DFT results

Crystal, Space group, Case, Theory, Remark, Result
Cs3GaO3, No. 14, temperature: 300, Boltzmann equation in the hybrid HSE06, -, orientation-averaged phonon thermal conductivity at 300 K calculated with the HSE06 hybrid functional 0.50 W/(m·K); lowest directional lattice thermal conductivity at 300 K from the Boltzmann transport equation with HSE06 0.42 W/(m·K); κL anisotropy (max/min) at 300 K from the HSE06 phonon BTE 1.48; HSE06 mean relative line width of the phonon modes at 300 K from the Peierls-Boltzmann equation 6.99 %; off-diagonal fraction κOD/κL at 300 K from phonon Boltzmann transport at the HSE06 level 44.27 %
RhIn2, Fm-3m, -, PET-OMAD-S (machine-learned potential), -, formation energy from the elements -0.28 eV per atom
Br6In2NaRb, No. 146, -, r2SCAN+rVV10, -, basal-plane hole effective mass 1.6 m_0; hole effective mass along [001] 1.9 m_0
HfSiW (001) surface, No. 62, -, r²SCAN, -, specific surface energy 2.67 J/m2
La2O6Te, No. 19, -, r²SCAN, signs depend on the cell's orientation, NLO coefficient d14 -0.17 pm/V
CrNiO12V4, No. 1, -, r2SCAN+U, -, electron effective mass m* 8.30 m_0
AlGaLa2Ni4, No. 164, -, r²SCAN, -, N(EF) 0.71 per eV per atom
LaO3Pd, No. 167, -, r²SCAN, -, unscreened free-carrier plasma energy ħω_p 3.58 eV; lowest unscreened intraband plasma energy over electric-field directions 3.48 eV; energy of the lowest-lying plasmon 12.00 eV; αs (opaque sample) 63 %; visible light transmittance of a 10 nm film 57 %; width of the hyperbolic region 0.00 eV